Calculated properties

Q: What does r²SCAN give for SrPtCu4 in P-6m2?
A: The K0 is 110 GPa.

Task: estimate the r2SCAN+DMFT at 600 K with a fixed double counting, paramagnetic result for Zr4VMn6Si in P-3m1 (double counting: fixed, bands: r2scan, kelvin: 600).
Answer: DMFT-calculated electronic gap of the paramagnet 0.0 eV, largest persistent on-site moment along one axis in the paramagnetic DMFT solution 1.09 Bohr magnetons and largest equal-time local moment ⟨m_z²⟩^(1/2) from dynamical mean-field theory (DMFT) 2.37 Bohr magnetons